Calculated properties

crystal  space group  case  functional  result
BiMoN3  Cmcm  -  PET-OMat-S (machine-learned potential)  softest optical mode frequency at q = 0 (negative if unstable) 32.39 cm^-1
HfV₃P₂  I4mm  ε_biax = +1.5% in the (110) plane  HSE06  softest optical mode frequency at q = 0 (negative if unstable) 101.3 cm^-1
Sn3GeSi6  R3m  +1.12% shear strain between [0001] and [11-20]  r2SCAN  softest optical mode frequency at q = 0 (negative if unstable) 43.08 cm^-1
ordered Hf₀.₂₅Zr₀.₇₅O₂  P2/m  -  PET-OMat-S (machine-learned potential)  softest optical mode frequency at q = 0 (negative if unstable) 79.92 cm^-1; mean κ_lat (T = 300 K) 9.904 W/m-K; average lattice thermal conductivity of the isotopically pure crystal at 300 K 9.984 W/m-K